compound, symmetry, system, theory, result
CsCaCO3F, P-6m2, in the unit cell of CsSrCO3F, r²SCAN, minimum optical phonon frequency ω_min at the Γ point (imaginary modes negative) -139.4 cm^-1; average high-frequency dielectric constant 2.430; mean long-wavelength refractive index 1.559; ne − no -0.105
Ti3NbMoAl, I4/mmm, -, HSE06, minimum optical phonon frequency ω_min at the Γ point (imaginary modes negative) -131.5 cm^-1
MgCuGaSe3, Cm, -, PET-MAD-S 1.6 (machine-learned potential), minimum optical phonon frequency ω_min at the Γ point (imaginary modes negative) 57.91 cm^-1; directionally averaged lattice thermal conductivity κL at room temperature 5.366 W/m·K; orientation-averaged phonon thermal conductivity at room temperature for isotopically pure material 5.447 W/m·K
Li3Cl2At, Imm2, -1.2% isotropic strain within the (001) plane, r²SCAN, minimum optical phonon frequency ω_min at the Γ point (imaginary modes negative) 57.69 cm^-1; average high-frequency dielectric constant 2.904; mean long-wavelength refractive index 1.704
NbNiCuAl, F-43m, -, LDA, minimum optical phonon frequency ω_min at the Γ point (imaginary modes negative) 142.0 cm^-1
orthorhombic barium indium oxide, -, -, r²SCAN, minimum optical phonon frequency ω_min at the Γ point (imaginary modes negative) 79.67 cm^-1
aluminium thiophosphate, I-4, -, rev-vdW-DF2, "minimum optical phonon frequency ω_min at the Γ point (imaginary modes negative) 110.0 cm^-1; directionally averaged lattice thermal conductivity κL at room temperature 7.353 W/m·K; κL (⊥ c, 300 K) 6.624 W/m·K; lattice contribution to the c-axis thermal conductivity at room temperature 8.811 W/m·K; orientation-averaged phonon thermal conductivity at room temperature for isotopically pure material 7.412 W/m·K"
In2ZrF6, P-3m1, "ε_biax = -3.6% in the (0001) plane, all other strains zero", optB88-vdW, minimum optical phonon frequency ω_min at the Γ point (imaginary modes negative) 40.75 cm^-1
Ge3Se4O2, P1, +1.2% isotropic strain within the (010) plane, r²SCAN, minimum optical phonon frequency ω_min at the Γ point (imaginary modes negative) 46.99 cm^-1; average high-frequency dielectric constant 6.327; mean long-wavelength refractive index 2.515
Hf2TaIn, P4/mmm, -, PBEsol, "minimum optical phonon frequency ω_min at the Γ point (imaginary modes negative) 110.7 cm^-1; ρab (phonon-limited, 300 K) 33.11 μΩ-cm; phonon-limited resistivity along the c axis at room temperature 92.58 μΩ-cm; λ 0.728; electron mean free path λ (300 K) 2.823 nm"
KCuC2, P4/mmm, -, PBEsol, minimum optical phonon frequency ω_min at the Γ point (imaginary modes negative) 63.27 cm^-1
SnBrI3, P21, -, PET-OMAD-S+D3(BJ) (machine-learned potential), minimum optical phonon frequency ω_min at the Γ point (imaginary modes negative) 19.73 cm^-1